Simulation summary

## MgIn4Ga4 in I4/mmm
r2SCAN meta-GGA results
unscreened Drude plasma frequency ħω_p: 8.38 eV
lowest-energy plasmon: 12.14 eV
−ε′/ε″ (633 nm): 2.5
solar absorptance at zero transmittance: 10 %
daylight transmittance of a 10 nm film: 11 %
hyperbolic bandwidth: 0.00 eV

## monoclinic NaCdIn2(PO4)3 in C2/c, monoclinic
r2SCAN meta-GGA results
remark: has imaginary modes
largest imaginary phonon frequency: -35 cm-1
frequency of the highest phonon mode: 1185 cm-1
highest zone-centre LO frequency: 1184 cm-1

## rhombohedral In2Nb3S6 in R32, rhombohedral
r²SCAN+rVV10 results
unscreened Drude plasma frequency ħω_p: 2.13 eV
minimum Drude plasma frequency over polarization directions: 0.58 eV
lowest-energy plasmon: 19.53 eV
solar absorptance at zero transmittance: 64 %
daylight transmittance of a 10 nm film: 41 %
hyperbolic bandwidth: 0.22 eV

## orthorhombic ZrCu5Al7 in Imm2, orthorhombic
r2SCAN meta-GGA results
modulus of elasticity in shear: 84.3 GPa
Young's modulus E: 208 GPa
Poisson's coefficient ν: 0.24
mass per unit volume: 5.40 g/cc
K: 131 GPa
A^U: 0.06

## hexagonal ZrFe3 in P63/mmc, hexagonal
r2SCAN meta-GGA results
magnetization M: 1.51 μB per atom

## monoclinic CsTaV2O8 in P21/m, monoclinic
r2SCAN meta-GGA results
average Bader volume of Cs: 36.6 Å³
average Bader volume of Ta: 9.0 Å³
average Bader volume of V: 7.8 Å³
average Bader volume of O: 17.5 Å³

## Lu2Si2O7 in C2/m
r2SCAN meta-GGA results
first moment of the normalized lutetium partial phonon density of states: 138 cm-1
first moment of the normalized silicon partial phonon density of states: 593 cm-1
first moment of the normalized oxygen partial phonon density of states: 497 cm-1

## hexagonal RhZn2Ge in P63/mmc, hexagonal
r2SCAN meta-GGA results
electric field gradient (EFG) Vzz at germanium nuclei: 19.5 ×10²¹ V/m²
germanium electric field gradient (EFG) asymmetry parameter: 0.00
Ge quadrupolar coupling constant CQ (absolute value): 92.6 MHz
highest nuclear quadrupole resonance frequency of germanium: 15.4 MHz